Calculated properties

We ran r²SCAN+rVV10 shifted to the HSE06 gap on InSe$_2$ (C2/m) and found that its n (E ∥ b, λ = 589 nm) is 3.50, its refractive index nearly perpendicular to (100) at a wavelength of 589 nm is 3.53 and its refractive index at 589 nm at 4° to the c axis is 3.91.
We ran r2SCAN meta-GGA on ZnPdY (C2/m) and found that its electric field gradient V$_{zz}$ at Zn is 3.77 ×10²¹ V/m², its (V$_{xx}$ − V$_{yy}$)/V$_{zz}$ at the Zn site is 0.50, its size of the Zn NMR quadrupolar coupling C$_Q$ is 11.1 MHz and its max. NQR freq. (Zn) is 3.20 MHz.
We ran r2SCAN meta-GGA on Mg6Pt2In (Immm) and found that its L* (CIELAB colour) is 90, its a* is -1, its yellowness (b*) is 6 and its CIELAB chroma is 6.
When La$_2$SbBr$_2$ (R$\bar{3}$m) is calculated with r²SCAN+rVV10, the net spin moment is 0.00 μB/atom.